First-principles data

Within DFT (r2SCAN), Be$_2$Ta (Fd$\bar{3}$m, cubic) is found to have an absorption cross section per unit volume of a small sphere in water from 400 to 700 nm of 16 μm²/μm³ and an absorption cross section per unit volume of a small sphere in water from 700 to 1350 nm of 3.8 μm²/μm³.